Simulation summary

1. Li3ScTiV3Co5Ge5 in Imm2, No. 44: DFT-HSE06 theoretical least direct gap 1.50 eV
2. 4H-SiC channel with an a-Zr0.7Be0.3O1.7 dielectric: r2SCAN with hybrid band edges (remark: a learned potential made the glass) hole barrier 2.08 eV
3. Gd3Y3Fe23 in R3m, No. 160: DFT-r2SCAN volume 15.4 Å³ per atom
4. W2Ir2PtB5 in Imm2, No. 44: DFT-r2SCAN bulk modulus 307 GPa
5. La2ZnPtO6 in P21/c, holes: HSE06 with spin–orbit coupling highest power factor over relaxation time (300 K) 5.1 ×10¹⁰ W/(m K² s), highest power factor over relaxation time (600 K) 8.9 ×10¹⁰ W/(m K² s), highest power factor over relaxation time (900 K) 9.2 ×10¹⁰ W/(m K² s)
6. epsilon-Fe2N: DFT-r2SCAN (remark: In frozen waves, with the same functional and other k-points, the mode nearest to the one at 231 cm⁻¹ lies at 216, so that frequency is doubtful; In frozen waves, with the same functional and other k-points, the mode nearest to the one at 572 cm⁻¹ lies at 600, so that frequency is doubtful) highest mode slope 4.7 cm-1/GPa, highest mode Gruneisen parameter 1.38, least Gruneisen parameter of modes from 50 cm-1 0.6, bulk modulus 169 GPa [observed: Fe2N (ζ, Pbcn): bulk modulus = 162 GPa]
7. HoPtSi in Pnma, No. 62: DFT-r2SCAN electrons per atom (filled shells, Ho 5d) 2.2, band centre from the Fermi level (filled shells, Ho 5d) -3.07 eV, electrons per atom (filled shells, Pt 5d) 8.9, band centre from the Fermi level (filled shells, Pt 5d) -4.07 eV, electrons per atom (filled shells, Si 3p) 3.0, band centre from the Fermi level (filled shells, Si 3p) -3.43 eV
8. KErS2 in R-3m, No. 166, for T = 300 K: r2SCAN+rVV10 median free path (heat carriers) 28 nm, median speed (heat carriers) 2.3 km/s, median lifetime (heat carriers) 12 ps